## B2CS (space group I-42d), Be on B's site
the study of a defect (r²SCAN, against HSE06's band edges) results
dopant defect formation energy with EF at the centre of the gap: 1.91 eV